Simulation summary

Task: estimate the r2SCAN shifted to the HSE06 gap result for orthorhombic Ba₃SiN₃H [Cmce].
Answer: calculated offset of the absorption onset above the band gap 0.32 eV, direct optical absorption onset E_onset at 10 μm⁻¹ 2.79 eV, direct absorption coefficient at 589 nm 0.00 per μm and ideal solar cell efficiency for a 0.5 μm thick absorber with direct absorption only 9.0 %

Task: estimate the r2SCAN+U shifted to the HSE06 gap result for triclinic Ca₂CrWO₆ [P-1].
Answer: calculated offset of the absorption onset above the band gap 0.70 eV, direct optical absorption onset E_onset at 10 μm⁻¹ 1.69 eV, direct absorption coefficient at 589 nm 0.71 per μm and ideal solar cell efficiency for a 0.5 μm thick absorber with direct absorption only 10.5 %

Q: What does r2SCAN shifted to the HSE06 gap give for monoclinic Na₂MnIr₂S₆ [C2/m]?
A: The calculated offset of the absorption onset above the band gap is 0.09 eV, the direct optical absorption onset E_onset at 10 μm⁻¹ is 1.14 eV, the direct absorption coefficient at 589 nm is 14 per μm and the ideal solar cell efficiency for a 0.5 μm thick absorber with direct absorption only is 28.1 %.

Task: estimate the r2SCAN+rVV10 shifted to the HSE06 gap result for monoclinic Y₂OBr₃ [C2/m].
Answer: calculated offset of the absorption onset above the band gap 0.08 eV, direct optical absorption onset E_onset at 10 μm⁻¹ 1.81 eV and ideal solar cell efficiency for a 0.5 μm thick absorber with direct absorption only 29.1 %

Task: estimate the r2SCAN+U shifted to the HSE06 gap result for orthorhombic Mg₁₄NiCrO₁₆ [Pmmm].
Answer: calculated offset of the absorption onset above the band gap 0.06 eV, direct optical absorption onset E_onset at 10 μm⁻¹ 2.56 eV, direct absorption coefficient at 589 nm 0.00 per μm and ideal solar cell efficiency for a 0.5 μm thick absorber with direct absorption only 9.9 %

Q: What does r2SCAN shifted to the HSE06 gap give for trigonal Cs₂CaRuH₆ [P-3m1]?
A: The calculated offset of the absorption onset above the band gap is 0.65 eV, the direct optical absorption onset E_onset at 10 μm⁻¹ is 4.49 eV, the direct absorption coefficient at 589 nm is 0.00 per μm and the ideal solar cell efficiency for a 0.5 μm thick absorber with direct absorption only is 3.3 %.

Task: estimate the r2SCAN+rVV10 shifted to the HSE06 gap result for monoclinic CeYBr₅ [P2₁/m].
Answer: calculated offset of the absorption onset above the band gap 0.40 eV, direct optical absorption onset E_onset at 10 μm⁻¹ 1.19 eV, direct absorption coefficient at 589 nm 8.2 per μm and ideal solar cell efficiency for a 0.5 μm thick absorber with direct absorption only 16.7 %

Task: estimate the r2SCAN+rVV10 shifted to the HSE06 gap result for CsGdSe4 [P4/nbm].
Answer: calculated offset of the absorption onset above the band gap 0.93 eV, direct optical absorption onset E_onset at 10 μm⁻¹ 2.67 eV, direct absorption coefficient at 589 nm 0.00 per μm and ideal solar cell efficiency for a 0.5 μm thick absorber with direct absorption only 9.0 %

Task: estimate the r2SCAN+rVV10 shifted to the HSE06 gap result for rhombohedral Ca₃PuBr₈ [R-3m].
Answer: calculated offset of the absorption onset above the band gap 0.02 eV, direct optical absorption onset E_onset at 10 μm⁻¹ 2.64 eV, direct absorption coefficient at 589 nm 8.0 per μm and ideal solar cell efficiency for a 0.5 μm thick absorber with direct absorption only 28.6 %

Q: What does r2SCAN+U shifted to the HSE06 gap give for monoclinic Co₃O₂F₄ [P2₁/c]?
A: The calculated offset of the absorption onset above the band gap is 0.01 eV, the direct optical absorption onset E_onset at 10 μm⁻¹ is 2.53 eV, the direct absorption coefficient at 589 nm is 0.00 per μm and the ideal solar cell efficiency for a 0.5 μm thick absorber with direct absorption only is 12.2 %.

Task: estimate the r2SCAN+rVV10 shifted to the HSE06 gap result for monoclinic BaCdP [C2/m].
Answer: calculated offset of the absorption onset above the band gap 0.29 eV, direct optical absorption onset E_onset at 10 μm⁻¹ 2.10 eV, direct absorption coefficient at 589 nm 10 per μm and ideal solar cell efficiency for a 0.5 μm thick absorber with direct absorption only 20.6 %

Task: estimate the r2SCAN+U shifted to the HSE06 gap result for triclinic NiNb₃(PO₄)₆ [P1].
Answer: calculated offset of the absorption onset above the band gap 0.05 eV, direct optical absorption onset E_onset at 10 μm⁻¹ 2.61 eV, direct absorption coefficient at 589 nm 0.88 per μm and ideal solar cell efficiency for a 0.5 μm thick absorber with direct absorption only 18.2 %